With HSE06, we obtain for triclinic KSbSe$_{2}$ (P-1, triclinic) an electronic contribution to the dielectric constant of 6.43, an index of refraction (n) of 2.54, a n$_{max}$ − n$_{min}$ of 0.670, a normal-incidence reflectance below the band gap of 0.189 and an electronic polarizability of 18.6 Å³ per formula unit. Calculations on rhombohedral Ca$_{3}$Lu$_{4}$O$_{9}$ (R3, rhombohedral) with r²SCAN yield an electronic contribution to the dielectric constant of 3.71, a vibrational part of the static dielectric constant of 12.2, an index of refraction (n) of 1.93, a n$_{max}$ − n$_{min}$ of 0.015, a normal-incidence reflectance below the band gap of 0.100 and an electronic polarizability of 26.1 Å³ per formula unit. Calculations on YScO3 (P63/mmc) with r²SCAN yield an electronic contribution to the dielectric constant of 3.95, a vibrational part of the static dielectric constant of 16.1, an index of refraction (n) of 1.99, a n$_{max}$ − n$_{min}$ of 0.012, a normal-incidence reflectance below the band gap of 0.109 and an electronic polarizability of 7.99 Å³ per formula unit. Calculations on orthorhombic Ba$_{3}$AlHO$_{4}$ (Pnma, orthorhombic) with r²SCAN yield an electronic contribution to the dielectric constant of 3.68, a vibrational part of the static dielectric constant of 11.8, an index of refraction (n) of 1.92, a n$_{max}$ − n$_{min}$ of 0.026, a normal-incidence reflectance below the band gap of 0.099 and an electronic polarizability of 17.5 Å³ per formula unit. With r²SCAN, we obtain for beta-K2CO3 (C2/c) an electronic contribution to the dielectric constant of 2.29, a vibrational part of the static dielectric constant of 4.41, an index of refraction (n) of 1.51, a n$_{max}$ − n$_{min}$ of 0.123, a normal-incidence reflectance below the band gap of 0.042 and an electronic polarizability of 6.68 Å³ per formula unit. Measurements on K2CO3 (monoclinic) find a refractive index of 1.531 (at 589 nm, single value listed). With r²SCAN and r²SCAN+rVV10, we obtain for orthorhombic Sr$_{2}$ZnAs$_{2}$ (Cmc2$_{1}$, orthorhombic) an electronic contribution to the dielectric constant of 9.06, a vibrational part of the static dielectric constant of 7.34, an index of refraction (n) of 3.01, a n$_{max}$ − n$_{min}$ of 0.068, a normal-incidence reflectance below the band gap of 0.251 and an electronic polarizability of 23.3 Å³ per formula unit. Calculations on trigonal Fe$_{2}$ScF$_{9}$ (P-3m1, trigonal) with HSE06 yield an electronic contribution to the dielectric constant of 2.26, an index of refraction (n) of 1.50, a n$_{max}$ − n$_{min}$ of 0.002, a normal-incidence reflectance below the band gap of 0.040 and an electronic polarizability of 12.7 Å³ per formula unit. With HSE06, we obtain for Cu4ZrSe4 (I-42m) an electronic contribution to the dielectric constant of 7.37, an index of refraction (n) of 2.71, a n$_{max}$ − n$_{min}$ of 0.006, a normal-incidence reflectance below the band gap of 0.213 and an electronic polarizability of 30.4 Å³ per formula unit. Calculations on russellite bismuth tungsten oxide with r²SCANh yield an electronic contribution to the dielectric constant of 5.37, a lowest zone-centre optical mode frequency of 36 cm⁻¹ and an ω$_{max}$(Γ) with LO–TO splitting of 1007 cm⁻¹. Calculations on Ba2V2O7 (P-1) with HSE06 yield an electronic contribution to the dielectric constant of 3.21, a lowest zone-centre optical mode frequency of 35 cm⁻¹ and an ω$_{max}$(Γ) with LO–TO splitting of 981 cm⁻¹. Calculations on cubic Cu$_{3}$CdTi$_{4}$O$_{12}$ (Im-3, cubic) with revPBE yield an electronic contribution to the dielectric constant of 10.5. With r²SCAN, we obtain for tetragonal Cu$_{2}$MgTiS$_{4}$ (I-42m, tetragonal) an electronic contribution to the dielectric constant of 8.83, a vibrational part of the static dielectric constant of 2.82, an index of refraction (n) of 2.97, a n$_{max}$ − n$_{min}$ of 0.358, a normal-incidence reflectance below the band gap of 0.246 and an electronic polarizability of 27.0 Å³ per formula unit. With HSE06, we obtain for half-Heusler LiMgAs an electronic contribution to the dielectric constant of 6.95, an index of refraction (n) of 2.64, a n$_{max}$ − n$_{min}$ of 0.000, a normal-incidence reflectance below the band gap of 0.202 and an electronic polarizability of 9.29 Å³ per formula unit. Calculations on monoclinic KNaZnO$_{2}$ (C2/c, monoclinic) with HSE06 yield an electronic contribution to the dielectric constant of 2.90, an index of refraction (n) of 1.70, a n$_{max}$ − n$_{min}$ of 0.103, a normal-incidence reflectance below the band gap of 0.068 and an electronic polarizability of 6.91 Å³ per formula unit. Calculations on triclinic Sn$_{2}$GeF$_{6}$ (P-1, triclinic) with HSE06 yield an electronic contribution to the dielectric constant of 3.03, an index of refraction (n) of 1.74, a n$_{max}$ − n$_{min}$ of 0.025, a normal-incidence reflectance below the band gap of 0.073 and an electronic polarizability of 15.4 Å³ per formula unit. Calculations on triclinic Sr$_{3}$CaNi$_{2}$W$_{2}$O$_{12}$ (P1, triclinic) with HSE06 yield an electronic contribution to the dielectric constant of 4.36, an index of refraction (n) of 2.09, a n$_{max}$ − n$_{min}$ of 0.008, a normal-incidence reflectance below the band gap of 0.124 and an electronic polarizability of 30.6 Å³ per formula unit. With r²SCAN, we obtain for AlSiP (R3m) an electronic contribution to the dielectric constant of 9.04, a vibrational part of the static dielectric constant of 1.46, an index of refraction (n) of 3.01, a n$_{max}$ − n$_{min}$ of 0.053, a normal-incidence reflectance below the band gap of 0.251 and an electronic polarizability of 10.7 Å³ per formula unit. Calculations on hexagonal Li$_{3}$Sr$_{2}$C$_{6}$O$_{6}$N$_{6}$F (P6$_{3}$/m, hexagonal) with HSE06 yield an electronic contribution to the dielectric constant of 2.96, an index of refraction (n) of 1.72, a n$_{max}$ − n$_{min}$ of 0.250, a normal-incidence reflectance below the band gap of 0.070 and an electronic polarizability of 23.3 Å³ per formula unit. With r²SCAN, we obtain for Na3Li(CN2)2 (R-3) an electronic contribution to the dielectric constant of 2.56, a frequency of the lowest-lying optical mode of 99 cm⁻¹, an ω$_{max}$(Γ) with LO–TO splitting of 2092 cm⁻¹ and a Pekar factor 1/ε$_{∞}$ − 1/ε_0 of 0.204. Calculations on kyawthuite (bismuth antimonate) (on the r2SCAN+D4 structure) with r²SCAN yield an electronic contribution to the dielectric constant of 4.97. Calculations on triclinic Sc$_{2}$SiO$_{4}$(CO$_{3}$) (P-1, triclinic) with r²SCAN yield an electronic contribution to the dielectric constant of 3.74, a vibrational part of the static dielectric constant of 9.18, an index of refraction (n) of 1.93, a n$_{max}$ − n$_{min}$ of 0.102, a normal-incidence reflectance below the band gap of 0.101 and an electronic polarizability of 12.7 Å³ per formula unit. Calculations on monoclinic Cu$_{2}$(PO$_{4}$)F (C2/c, monoclinic) with HSE06 yield an electronic contribution to the dielectric constant of 3.21, an index of refraction (n) of 1.79, a n$_{max}$ − n$_{min}$ of 0.027, a normal-incidence reflectance below the band gap of 0.081 and an electronic polarizability of 8.73 Å³ per formula unit. Calculations on cubic AgSc$_{5}$S$_{8}$ (F-43m, cubic) with r²SCAN yield an electronic contribution to the dielectric constant of 6.62, a vibrational part of the static dielectric constant of 7.23, an index of refraction (n) of 2.57, a n$_{max}$ − n$_{min}$ of 0.000, a normal-incidence reflectance below the band gap of 0.194 and an electronic polarizability of 48.1 Å³ per formula unit. With r²SCAN, we obtain for orthorhombic LaGaOSe$_{2}$ (Pca2$_{1}$, orthorhombic) an electronic contribution to the dielectric constant of 6.30, a vibrational part of the static dielectric constant of 9.36, an index of refraction (n) of 2.51, a n$_{max}$ − n$_{min}$ of 0.088, a normal-incidence reflectance below the band gap of 0.185 and an electronic polarizability of 16.8 Å³ per formula unit. Calculations on rock-salt LiCl (Fm-3m) with PBEsol yield an electronic contribution to the dielectric constant of 3.07. When LiCl (Fm-3m) is measured, the electronic permittivity is 2.7 (NaCl type, infrared reflectivity oscillator fit). With HSE06, we obtain for CaSc2MoO6 (P1) an electronic contribution to the dielectric constant of 4.26, an index of refraction (n) of 2.06, a n$_{max}$ − n$_{min}$ of 0.095, a normal-incidence reflectance below the band gap of 0.120 and an electronic polarizability of 15.3 Å³ per formula unit. Calculations on cubic spinel Zn2GeO4 (Fd-3m) with r²SCAN yield an electronic contribution to the dielectric constant of 4.12, a vibrational part of the static dielectric constant of 7.73, an index of refraction (n) of 2.03, a n$_{max}$ − n$_{min}$ of 0.000, a normal-incidence reflectance below the band gap of 0.116 and an electronic polarizability of 8.79 Å³ per formula unit. In experiments on Zn2GeO4 (hexagonal, R-3), the refractive index is 1.769 (at 589 nm, in the basal plane). Calculations on Ho2O2S (P-3m1) with HSE06 yield an electronic contribution to the dielectric constant of 4.58, an index of refraction (n) of 2.14, a n$_{max}$ − n$_{min}$ of 0.011, a normal-incidence reflectance below the band gap of 0.132 and an electronic polarizability of 10.4 Å³ per formula unit. With r²SCAN, we obtain for orthorhombic Ba$_{5}$(BO$_{3}$)$_{3}$Cl (C222$_{1}$, orthorhombic) an electronic contribution to the dielectric constant of 3.09, a vibrational part of the static dielectric constant of 7.76, an index of refraction (n) of 1.76, a n$_{max}$ − n$_{min}$ of 0.027, a normal-incidence reflectance below the band gap of 0.076 and an electronic polarizability of 30.4 Å³ per formula unit. With HSE06, we obtain for fluorite neptunia an electronic contribution to the dielectric constant of 5.10, an index of refraction (n) of 2.26, a n$_{max}$ − n$_{min}$ of 0.000, a normal-incidence reflectance below the band gap of 0.149 and an electronic polarizability of 5.52 Å³ per formula unit. With r²SCAN and r²SCAN+rVV10, we obtain for rhombohedral HfSe$_{2}$ (hafnium(IV) selenide) (R-3m, rhombohedral) an electronic contribution to the dielectric constant of 9.05, a vibrational part of the static dielectric constant of 23.7, an index of refraction (n) of 3.01, a n$_{max}$ − n$_{min}$ of 1.043, a normal-incidence reflectance below the band gap of 0.251 and an electronic polarizability of 13.5 Å³ per formula unit. Experiment gives HfSe2 (P-3m1) an electronic permittivity of 8.05 (in the basal plane, infrared reflectivity) and a refractive index of 2.84. With HSE06, we obtain for trigonal BiScTeO$_{6}$ (P-31c, trigonal) an electronic contribution to the dielectric constant of 4.45, an index of refraction (n) of 2.11, a n$_{max}$ − n$_{min}$ of 0.047, a normal-incidence reflectance below the band gap of 0.127 and an electronic polarizability of 15.5 Å³ per formula unit.